Simulation summary

AgPN2 (301) surface (space group #122) / r2SCAN+rVV10 (remark: may be polar) / surface energy: 2.01 J m⁻²